Calculations on CuRuO4 (Pnc2, #30) with r2SCAN+U yield an E_form of -0.9 eV atom⁻¹.
Calculations on Pb3HgO3 (R-3, #148) with r2SCAN+rVV10 yield an E_form of -1.0 eV atom⁻¹.
Calculations on PtIn2Se5 (P-1, #2) with r2SCAN+rVV10 yield an E_form of -0.5 eV atom⁻¹.
Calculations on DySnO3Cl (C2/m, #12) with r2SCAN+rVV10 yield an E_form of -2.7 eV atom⁻¹.